DFT results

We ran r²SCAN+rVV10 on Y2Te2S (Ibam, No. 72) and found that its constant-volume heat capacity at 50 K is 51.5 J/(mol K), its constant-volume heat capacity at 100 K is 89.5 J/(mol K), its constant-volume heat capacity at 200 K is 113.0 J/(mol K), its constant-volume heat capacity at 298 K is 119.0 J/(mol K), its constant-volume heat capacity at 600 K is 123.0 J/(mol K) and its constant-volume heat capacity at 1000 K is 124.0 J/(mol K). We ran r2SCAN meta-GGA on BaSr2RhIn (P4/mmm) and found that its E above hull is 97 meV atom⁻¹, its cohesion energy is 2.99 eV atom⁻¹, its N(EF) is 0.62 per eV per atom, its band-structure Sommerfeld coefficient γ_band is 7.25 mJ/(mol K²) and its calculated density is 4.91 g cm⁻³.